First-principles data

According to r2SCAN+rVV10, BeLa₂Sb₄ (P4̄m2, no. 115) has a principal component of the electric field gradient at the lanthanum site of -4.72 ×10²¹ V/m², an asymmetry parameter of the electric field gradient at La of 0.47, a magnitude of the La quadrupole coupling constant of 23.5 MHz, a frequency of the uppermost La NQR line of 4.92 MHz, a principal component of the electric field gradient at the beryllium site of 0.12 ×10²¹ V/m² and an asymmetry parameter of the electric field gradient at Be of 0.00.
According to DFT-r2SCAN, IrSc₂SrO₆ (Pmc2₁, no. 26) has a ρ of 6.20 g/cm3, a formation energy ΔEcp relative to the most competing phases of 117 meV/atom, a cohesive energy of the solid of 6.16 eV per atom and a DOS at EF of 0.13 per eV per atom.
According to r2SCAN+rVV10, C₇H₆Cl₂N₂S (P1̄, no. 2) has an average Bader charge of C of 0.22 e, an average Bader charge of H of 0.28 e, an average Bader charge of N of -1.32 e, an average Bader charge of S of -0.15 e and an average Bader charge of Cl of -0.23 e.
According to DFT-r2SCAN, Fe₂La₂Si₂C (C2/m, no. 12) (remark: The state that began with all its spins parallel has lost its moments, and lies 81 meV per spin above this order in r2SCAN, which is far less than parallel spins do in the model. So its spins don't follow the model, and none of these values can be relied on) has a Weiss constant θ of -987 K.